Calculated properties

Q: What does Boltzmann equation in r2SCAN+U give for AgCrO4 in P-1?
A: The relative contribution of phonon coherences to the lattice thermal conductivity at 300 K (BTE, r2SCAN+U) is 11.13 % and the r2SCAN+U BTE mode-averaged phonon linewidth normalized by frequency at 300 K is 3.36 %.